First-principles data

* O7 Pb3 Ti2 (I4/mmm, No. 139): r2SCAN+rVV10 conventional cell volume (24 atoms) 315.8 Å³, volume per atom 13.16 Å³
* SrY2Te4 (Cmcm): DFT (PBEsol) conventional cell volume 929.3 Å³, number of atoms in the cell 28, volume per atom 33.19 Å³